Computed values

When KMo₂O₈Pu in P3̄m1, no. 164 is calculated with r²SCAN, the sizes of spin moments (with spin-orbit coupling, Pu) is 4.17 μB and the net spin moment (with spin-orbit coupling) is 4.87 μB per formula unit.
We ran r²SCAN+rVV10 on Br₉Cd₂Cs₃Pu in P3̄m1, no. 164 and found that its sizes of spin moments (with spin-orbit coupling, Pu) is 4.93 μB.
When N₈Na₄Pu₃W in C2/m, no. 12 is calculated with r²SCAN, the sizes of spin moments (with spin-orbit coupling, N) is 0.15 μB and the net spin moment (with spin-orbit coupling) is 9.57 μB per formula unit.
We ran r²SCAN+U+rVV10 on Cl₁₀CoW₂ in Cc, no. 9 and found that its sizes of spin moments (with spin-orbit coupling, Co) is 2.62 μB and its net spin moment (with spin-orbit coupling) is 0.94 μB per formula unit.
We ran r²SCAN+U on CsO₆UW in Imma, no. 74 and found that its sizes of spin moments (with spin-orbit coupling, U) is 0.83 μB.
We ran r²SCAN+U on BNa₂O₅U in Cmcm, no. 63 and found that its sizes of spin moments (with spin-orbit coupling, U) is 0.72 μB.
When Bi₂F₇O₂ in C2/m, no. 12 is calculated with r²SCAN+rVV10, the sizes of spin moments (with spin-orbit coupling, O) is 0.50 μB.
We ran r²SCAN+U on NiO₆PuSr in C2/c, no. 15 and found that its sizes of spin moments (with spin-orbit coupling, Ni) is 0.97 μB and its sizes of spin moments (with spin-orbit coupling, Pu) is 1.06 μB.
When KTl2UBr6 in R3 is calculated with r²SCAN+U, the sizes of spin moments (with spin-orbit coupling, U) is 2.68 μB and the net spin moment (with spin-orbit coupling) is 2.90 μB per formula unit.
We ran r²SCAN on Li₃PuS₆U₂ in C2/m, no. 12 and found that its sizes of spin moments (with spin-orbit coupling, U) is 2.29 μB, its sizes of spin moments (with spin-orbit coupling, Pu) is 4.71 μB and its net spin moment (with spin-orbit coupling) is 10.63 μB per formula unit.
When FeTa₁₄W in Cmmm, no. 65 is calculated with r²SCAN, the sizes of spin moments (with spin-orbit coupling, Fe) is 2.00 μB.
When IrPd5 in Cmmm is calculated with r²SCAN, the sizes of spin moments (with spin-orbit coupling, Ir) is 0.22 μB, the sizes of spin moments (with spin-orbit coupling, Pd) is 0.08 μB and the net spin moment (with spin-orbit coupling) is 0.61 μB per formula unit.
We ran r²SCAN on CeCu4Hg in F-43m and found that its sizes of spin moments (with spin-orbit coupling, Ce) is 0.48 μB.
We ran r²SCAN on K₂NpO₆Sn in Fm3̄m, no. 225 and found that its sizes of spin moments (with spin-orbit coupling, Np) is 0.94 μB.
When Bi₂CsEu₂Rb in P4mm, no. 99 is calculated with r²SCAN+rVV10, the sizes of spin moments (with spin-orbit coupling, Eu) is 6.91 μB and the net spin moment (with spin-orbit coupling) is 13.97 μB per formula unit.
When IrMnO₄ in I4₁md, no. 109 is calculated with r²SCAN+U, the sizes of spin moments (with spin-orbit coupling, Mn) is 2.90 μB, the sizes of spin moments (with spin-orbit coupling, Ir) is 0.42 μB and the net spin moment (with spin-orbit coupling) is 2.26 μB per formula unit.